Computed values

1. PaS2 (space group P-3m1): r2SCAN+rVV10 exfoliation energy (E_exf) 15.6 meV/Å^2, exfoliation energy per unit area without the van der Waals term 2.3 meV/Å^2
2. AgNiF6 (space group R-3): r2SCAN+U shifted to the HSE06 gap static index of refraction (electronic only) 3.16, high-frequency dielectric constant ε_∞ 9.98, refractive index at a wavelength of 589 nm 1.23, long-wavelength birefringence 0.073, birefringence Δn at 589 nm 0.410, direct optical absorption onset E_onset at 1 μm⁻¹ 0.85 eV
3. C14H14N8NiO2 (space group P21/c): r2SCAN+rVV10 effective mass of electrons 12.00 m0
4. NiRh3Co4 (space group P4mm), -2.25% uniaxial strain along [110], other dimensions held: r2SCAN D(E) averaged from about 0.2 eV below to about 0.2 eV above E_F 1.063 states/eV per atom, spin polarization near the Fermi level -31.44 %, largest atomic spin magnetic moment 1.963 μ_B
5. C4H11Br2N (space group Pnma): r2SCAN+rVV10 shifted to the HSE06 gap refractive index n_a at 589 nm 1.81, refractive index along the b axis at 589 nm 1.65, real part of the refractive index for E ∥ c at 589 nm 1.66
6. Li5Sr3Cd2 (space group P4/mbm): r2SCAN+rVV10 Wulff shape elongation 1.06, flatness of the Wulff construction 1, dominant facet family's share of the equilibrium crystal shape (ECS) area 22 %, weighted surface energy of the Wulff shape 0.56 J/m^2, ΔE_f (5 nm particle) 0.008 eV atom⁻¹, sphericity of the Wulff shape 0.96
7. Ta2O5 (space group Pmmn): r2SCAN electron polaron coupling constant α 2.00, electron polaron stabilization energy 170 meV, electron polaron mass 0.83 m0, effective longitudinal optical phonon frequency 84 meV
8. (11-20)-oriented PbCdUO6 surface (space group P312): r2SCAN surface energy γ 0.83 J/m^2
9. MgZrIrAl (space group F-43m): PET-OMat-S (machine-learned potential) lowest zone-center optical phonon frequency (negative if imaginary) 144.5 cm^-1, directionally averaged lattice thermal conductivity κ_L at 300 K 5.388 W/m-K, Tr(κ_L)/3 at 300 K with zero isotopic mass variance 5.446 W/m-K
10. TiCuSiAs (space group P4/nmm): r2SCAN ε_2^inter(0.5 eV) 28, ε_2^inter(0.75 eV) 31, ε_2^inter(1 eV) 28, ε_2^inter(1.25 eV) 28, ε_2^inter(1.5 eV) 27, ε_2^inter(2 eV) 19
11. MnFe14Ga (space group Cmmm): r2SCAN V/N 12.0 Å³/atom
12. hexagonal MoSe2 (0001) with a monoclinic MgV2O6 (10-1) overlayer, lattice match 2: r2SCAN+rVV10 interface separation energy 0.318 J/m^2, minimum distance across the interface d_min 3.00 Å, interface dipole Δ 0.148 eV
13. YHfGe2N5 (space group P21/m): r2SCAN ΔH_f -0.93 eV atom⁻¹
14. Fd-3m ZrW2(100) on I41/a BaMoO4(001): r2SCAN+rVV10 minimum distance across the interface d_min 2.05 Å, interface dipole Δ 0.33 eV
15. La4Rh3Bi8 (space group P-4m2): r2SCAN+rVV10 partial DOS of La 5d states at E_F per eV and La atom 0.64, partial DOS of La 4f states at E_F per eV and La atom 0.11, partial DOS of Rh 4d states at E_F per eV and Rh atom 1.01, partial DOS of Bi 6s states at E_F per eV and Bi atom 0.024, partial DOS of Bi 6p states at E_F per eV and Bi atom 0.52
16. CaReBr6 (space group R-3): r2SCAN+rVV10 magnetic ordering temperature in the mean-field approximation 28 K, Weiss temperature θ_W -83 K
17. TaRhIr (space group P63/mmc): r2SCAN real permittivity ε′ at 633 nm 23, absorptive part ε_2 of the complex permittivity for 633 nm light 24
18. CaAl2Si2 (space group P-3m1): r2SCAN + SOC (remark: The undoped crystal's own electrons and holes change the coefficient by 10 μV/K or more up to 10²⁰ per cm³ at 300 K, up to 10²⁰ at 600 K and up to 10²¹ at 900 K, and the second set's often at heavier doping and lower temperature too. Those values, of which some even have their sign reversed, hang on the overlap, and on giving electrons and holes the same relaxation time. r2SCAN can close a real gap. HSE06 gives these bands no gap) undoped Seebeck coefficient at 300 K in the density-of-states scattering model -30 μV K⁻¹, undoped Seebeck coefficient at 600 K in the density-of-states scattering model -37 μV K⁻¹, undoped Seebeck coefficient at 900 K in the density-of-states scattering model -43 μV K⁻¹
19. Li3POSe3 (space group Cm): MACE-MPA-0 (machine-learned potential) lowest zone-center optical phonon frequency (negative if imaginary) 68.30 cm^-1
20. SrScZn4 (space group Pmmm): PET-OMat-S (machine-learned potential) lowest zone-center optical phonon frequency (negative if imaginary) 76.68 cm^-1
21. ordered Sc0.6Al0.4N (space group R-3m): PBEsol lowest zone-center optical phonon frequency (negative if imaginary) 121.7 cm^-1, directionally averaged lattice thermal conductivity κ_L at 300 K 21.60 W/m-K, phonon thermal conductivity κ_ph in the plane normal to c at 300 K 22.28 W/m-K, Tr(κ_L)/3 at 300 K with zero isotopic mass variance 21.61 W/m-K
22. ordered Sn0.5Si0.5O2 (space group Cmmm): GW (G0W0@r2SCAN) computed smallest valence-to-conduction band gap at the same k-point 4.856 eV
23. HoICl2 (space group C2/m): r2SCAN+rVV10 electron effective mass along [101] 0.68 m0, effective mass of electrons along the crystallographic b axis 0.73 m0, electron mass 3° off the [10−1] direction 2.2 m0
24. InAl2P3 (space group Imm2), at 2 GPa: DD-RSH-CAM computed band gap E_g 2.24 eV
25. IrSiS (space group P21/c): r2SCAN+rVV10 V/N 15.8 Å³/atom
26. ThGeS (space group I4/mmm), n-type conduction: r2SCAN + SOC (remark: The undoped crystal's own electrons and holes change the coefficient by 10 μV/K or more up to 10²¹ per cm³ at 300 K, up to 10²¹ at 600 K and up to 10²¹ at 900 K, and the second set's often at heavier doping and lower temperature too. Those values, of which some even have their sign reversed, hang on the overlap, and on giving electrons and holes the same relaxation time. r2SCAN can close a real gap. HSE06 gives these bands no gap) thermopower at 300 K for a doping level of 1e+19 cm⁻³ 36 μV K⁻¹, thermopower at 300 K for a doping level of 1e+21 cm⁻³ 72 μV K⁻¹
27. CaMn3O4 (space group Pm-3m): r2SCAN+U computed direct band gap 2.66 eV
28. K2Zn2Be2Si3O11 (space group Imma): r2SCAN elastic stiffness C44 53.9 GPa, elastic stiffness C55 59.2 GPa, elastic stiffness C66 42.1 GPa
29. MgSnSe2 (space group R-3m): HSE12 computed smallest valence-to-conduction band gap at the same k-point 1.098 eV
30. Sn5Sb6 (space group Cmmm): r2SCAN V/N 29.0 Å³/atom
31. ScCuF6 (space group R-3m): r2SCAN total magnetic moment per atom 0.25 μB/atom
32. CoAu5Ga2Bi2 (space group P3m1): WC computed band gap E_g 0.00 eV